{"compound": "hexagonal Y3Ni2MnAl3", "space_group": "P-62m", "system": "UUD spin structure", "method": "LDA (VWN)", "remark": "doubtful", "energy relative to the solution from a ferromagnetic initial guess [meV per Mn atom]": -15.31}